Calculated properties

Crystal, Symmetry, System, Theory, Remark, Energy difference E − E_FM (reference initialized as FM) [meV per V atom]
MgVO3, R-3, no spin, DFT (LDA), doubtful: it includes the strain energy of another functional's geometry, 70.13